Simulation summary

C₅H₅AgN₂O₂ (space group #14) by r²SCAN+rVV10 => calculated direct gap E$_g$^dir 3.99 eV
Ce$_4$CmO$_{10}$ (space group I4/mmm, tetragonal) by r²SCAN => calculated direct gap E$_g$^dir 0.48 eV
SrNi$_2$TeO$_6$ (space group R3, rhombohedral) by HSE06 => calculated direct gap E$_g$^dir 3.83 eV, calculated band gap including spin-orbit coupling 3.63 eV
brownmillerite Sr$_2$In$_2$O$_5$ (space group Ima2, orthorhombic) by HSEsol => calculated direct gap E$_g$^dir 2.32 eV, ρ$_{calc}$ 5.92 g/cm³, energy above the lowest-energy combination of other phases 43 meV/atom